Computed values

| crystal | functional | remark | result |
|---|---|---|---|
| P6/mmm NbAu2(11-20) on P6/mmm YSi2(10-10) | r2SCAN+rVV10 | - | ideal work of separation 2.96 J m⁻²; shortest nearest-neighbour distance across the interface 2.35 Å; work function of NbAu2 minus that of YSi2 0.66 eV |
| cubic Ba3SnO(110) grown on trigonal Ti6O(10-11) | r2SCAN+rVV10 | - | ideal work of separation 1.27 J m⁻²; shortest nearest-neighbour distance across the interface 2.71 Å; work function of Ba3SnO minus that of Ti6O -1.40 eV |
| β-W(111) grown on β′-NbRu(110) | r2SCAN+rVV10 | - | ideal work of separation 5.52 J m⁻²; shortest nearest-neighbour distance across the interface 2.44 Å; work function of W minus that of NbRu -0.05 eV |
| 413 MAX phase AlTi4N3(0001) grown on cubic InAs(110), fit 3 | r2SCAN+rVV10 | this method failed a lab check: work of separation | ideal work of separation 2.75 J m⁻² |
| cubic HfW2(100) grown on orthorhombic AlInN2(010) [wurtzite (10-10)] | r2SCAN+rVV10 | this method failed a lab check: work of separation | ideal work of separation 4.12 J m⁻² |
| Mo(110) deposited on wolframite-type InTaO4(010) | r2SCAN+rVV10 | this method failed a lab check: a work of adhesion's change between two substrates | ideal work of separation 2.28 J m⁻²; work of adhesion W_ad (at most 2γ_metal) 2.28 J m⁻²; Young's contact angle 109 ° |
| α-Pt2Si(112) grown on cubic AlAs(110) | r2SCAN+rVV10 | this method failed a lab check: work of separation | ideal work of separation 1.89 J m⁻² |
| trigonal Pr2O2S(01-11) grown on rhombohedral MgCN2(01-12) | r2SCAN+rVV10 | - | ideal work of separation 0.68 J m⁻²; shortest nearest-neighbour distance across the interface 2.02 Å; interface dipole (ID) 0.35 eV |
| Pm-3m Cu3Au(111) on P6/mmm CoSn(0001) | r2SCAN+rVV10 | - | ideal work of separation 3.41 J m⁻²; shortest nearest-neighbour distance across the interface 2.58 Å; work function of Cu3Au minus that of CoSn 0.280 eV |
| F-43m TbNiSb(110) on I-42d CuGaSe2(110) | r2SCAN+rVV10 | - | ideal work of separation 1.33 J m⁻²; shortest nearest-neighbour distance across the interface 2.27 Å; interface dipole (ID) -1.19 eV |
| tetragonal TaTe4(100) grown on tetragonal BPO4(100) | r2SCAN+rVV10 | this method failed a lab check: work of separation | ideal work of separation 0.10 J m⁻² |
| cubic LiBr(100) grown on cubic AgCl(100) | r2SCAN+rVV10 | - | ideal work of separation 0.640 J m⁻²; shortest nearest-neighbour distance across the interface 2.60 Å; interface dipole (ID) 0.252 eV |